First-principles data

the (110) monoclinic Cu2HgSnSe2S2 surface (No. 5) (outermost layer Hg, subsurface Se and, on the other side, outermost layer S, subsurface Cu) was studied in DFT-r2SCAN, where its mean surface energy γ equals 0.50 J/m² and its azimuthally averaged mean surface stress (tensile > 0) equals 0.7 N/m.